According to r²SCAN, orthorhombic Th4SeS3 [Cmmm] has a volume per atom of 24.1 A^3/atom.
According to GGA-PBEsol, hexagonal Li2Sr2PAs [P-6m2] has a volume per atom of 22.3 A^3/atom.
At the HSE level, orthorhombic Cu2SiO3 [Immm] (spin-paired calculation) shows a volume per atom of 25.1 A^3/atom.
According to GGA-PBEsol, monoclinic Ag4InGa5 [Cm] has a volume per atom of 18.9 A^3/atom.
According to GGA-PBEsol, monoclinic Bi3Tl3Se2STe3 [Cm] has a volume per atom of 30.8 A^3/atom.
At the r²SCAN level, monoclinic SrPdAg3 [P21/m] shows a volume per atom of 21.2 A^3/atom.
At the r²SCAN level, rhombohedral SrY2Mg9 [R-3m] shows a volume per atom of 26.9 A^3/atom.
According to r²SCAN+rVV10, orthorhombic Sr3RhP2 [Pnma] has a volume per atom of 25.6 A^3/atom.